According to DFT (r2SCAN), Sr₃MgFe₂O₉ (P3m1) has a total magnetic moment per formula unit of 0.00 μB. At the DFT (r2SCAN) level, Nd₇Cu₈O₁₆ (I4/mmm) (remark: 4f moments left out) shows a magnetic moment of 0.00 μB per formula unit. At the r2SCAN+rVV10 level, Mo₅S₁₆ (P1) shows a net moment per formula unit of 0.00 μB. According to vdW-DF3-opt2, BiTeBr (P3m1) has a net magnetic moment of 0.00 μB per formula unit. According to HISS, CrSnO₂ (P6₃/mmc) has a magnetic moment of 2.96 μB per formula unit. At the r2SCAN+rVV10 level, Cs₂ThCl₆ (P-3m1) shows a total spin moment of 0.00 μB per formula unit. At the DFT (r2SCAN) level, La4PtN2 (Cmcm) shows a net magnetic moment of 0.41 μB/formula unit. According to DFT (PBE), Li9Al (C2/m) has a net magnetic moment of 0.00 μB/formula unit. At the DFT (PBEsol) level, Pt₂PbSn (P-6m2) shows a total spin moment of 0.00 μB per formula unit. According to DFT (r2SCAN), LiGdGa (P-62m) has a magnetic moment of 0.00 μB per formula unit. At the DFT (r2SCAN) level, SrNi₃In₂ (P6/mmm) shows a net moment of 0.00 μB per formula unit. At the DFT (r2SCAN) level, ZnAu₂O₄ (I4₁/amd) shows a magnetic moment per formula unit of 0.00 μB. According to DFT (r2SCAN), Ho₃Pt₃In₃H (P-6) (remark: 4f moments left out) has a magnetic moment of 0.00 μB/formula unit. At the optB86b-vdW+SOC level, Fe₂Si (P-62m) shows a net magnetic moment per formula unit of 3.89 μB. At the DFT (PBE) level, KB₅C (P4mm) shows a magnetic moment of 0.00 μB per formula unit. At the r2SCAN+U level, Li2MnF4 (Cmmm) (remark: the magnetic order is undecided) shows a total spin moment of 5.00 μB per formula unit.